First-principles data

Task: estimate the DFT (PBE) result for Ba2Cr2Se3S (Pm).
Answer: unit cell volume (8 atoms) 223.2 Å³

Task: estimate the PET-OMAD-S (machine-learned potential) result for BaCd2O3 (P-3m1).
Answer: unit-cell volume (6 atoms) 90.62 Å³